With r²SCAN, we obtain for CaTi4S8 (R-3m) a net magnetization of 0.11 Bohr magnetons per atom.
With r2SCAN+U, we obtain for BaDy2NiO5 (Immm) (remark: 4f moments left out) a net magnetization of 0.00 Bohr magnetons per atom.
Calculations on Ba2Ag2WTe5 (P-1) with r²SCAN yield a net magnetization of 0.00 Bohr magnetons per atom.
With r²SCAN, we obtain for FeCo10B3 (Fm-3m) a net magnetization of 1.24 Bohr magnetons per atom.
Calculations on PbBi2MgO8 (Imm2) with r²SCAN yield a net magnetization of 0.00 Bohr magnetons per atom.
Calculations on NbFe4Al7 (P4/mmm) with r²SCAN yield a net magnetization of 0.13 Bohr magnetons per atom.
With r²SCAN, we obtain for RbPuF4 (Pnma) a net magnetization of 0.00 Bohr magnetons per atom.
With r²SCAN, we obtain for Gd2MgPtO6 (P21/c) a net magnetization of 0.00 Bohr magnetons per atom.
Calculations on Cu3TiTa3O11 (C2) with r2SCAN+U yield a net magnetization of 0.00 Bohr magnetons per atom.
Calculations on CuMgNi2O4 (I4/mcm) with r2SCAN+U yield a net magnetization of 0.00 Bohr magnetons per atom.
Calculations on Al32C16OSe8S7 (I-4) with r2SCANh yield a net magnetization of 0.00 Bohr magnetons per atom.